Crystal	Symmetry	System	Functional	Remark	Result
orthorhombic Zn₂SnO₄ (zinc orthostannate)	Cmmm, no. 65	Sn_Zn	hybrid DFT (HSE06)	further charges may be stable	(+2/+1) CTL above the VBM 2.44 eV; (+2/+1) CTL below the CBM 0.05 eV; (+1/0) CTL above the VBM 2.47 eV; (+1/0) CTL below the CBM 0.01 eV
AsTe2	C2	-	r²SCAN+rVV10	-	theoretical density 6.30 g cm⁻³; crystal binding energy relative to isolated atoms 2.67 eV per atom